Simulation summary

tetragonal RhSbO4 in I41md, (101) slab, O termination above RhO2, from the bulk band edges / DFT-HSE06 / surface electron affinity 5.65 eV
hexagonal CsNiI3 in P63/mmc / DFT-r2SCAN (remark: not the ground state) / net magnetization 0.40 Bohr magnetons per atom
tetragonal Nb2CoIrPt8 in P-4m2 / SevenNet-l3i5 (machine-learned potential) / lowest optical phonon frequency at Γ (imaginary shown as negative) -87.02 1/cm
monoclinic Ra2HgO2I2 in C2/m / r2SCAN shifted to the HSE06 gap + spin-orbit coupling / long-wavelength refractive index 2.03 / clamped-ion dielectric permittivity ε(∞) 4.13 / index of refraction at 589 nm 2.09 / zero-frequency electronic birefringence Δn(0) 0.083 / birefringence value (Δn) at λ = 589 nm 0.090 / Abbe no. 24
hexagonal Na5AgAs2 in P63/mmc / r2SCAN+rVV10 / effective mass of electrons in the (001) plane 0.26 m₀ / electron effective mass along c 0.17 m₀
RbTlSiSeS2 in C2/m / r2SCAN+rVV10 / V_zz(Rb) 2.38 ×10²¹ V/m² / EFG asymmetry parameter η at the Rb site 0.17 / magnitude of e²qQ/h at the Rb site 7.67 MHz / frequency of the uppermost Rb NQR line 3.85 MHz / V_zz(Tl) -7.96 ×10²¹ V/m² / EFG asymmetry parameter η at the Tl site 0.43
tetragonal rutile stannic oxide, electron transport / HSE06 + spin-orbit coupling / Seebeck coefficient (1e+18 cm⁻³ doping, 300 K) -306 μV K⁻¹ / Seebeck coefficient (1e+19 cm⁻³ doping, 300 K) -130 μV K⁻¹ / Seebeck coefficient (1e+20 cm⁻³ doping, 300 K) -34 μV K⁻¹
monoclinic lanthanum monosilicate / DFT-r2SCAN / energy separation between the two highest valence bands 0.08 eV
triclinic KCoFe2Br8 in P1 / r2SCAN+U+rVV10 / V_zz(K) -1.37 ×10²¹ V/m² / EFG asymmetry parameter η at the K site 0.30 / magnitude of e²qQ/h at the K site 1.99 MHz / frequency of the uppermost K NQR line 1.01 MHz / V_zz(Co) 7.73 ×10²¹ V/m² / EFG asymmetry parameter η at the Co site 0.13
cubic VW in Fd-3m / r2SCAN+SOC / ΔE_f -0.07 eV atom⁻¹
monoclinic Ce2P3N7 in C2/c / r2SCAN shifted to the HSE06 gap / RI at 589 nm (vibration direction 44° from a) 2.14 / refractive index (589 nm, 22° from c) 2.17 / b-axis refractive index at 589 nm 2.28
cubic Ca3Pd6In2 in Im-3m / DFT-r2SCAN / ratio of absorption cross-section to particle volume for a small sphere suspended in water at wavelengths of 400 to 700 nm 21 μm²/μm³ / ratio of absorption cross-section to particle volume for a small sphere suspended in water at wavelengths of 700 to 1350 nm 6.9 μm²/μm³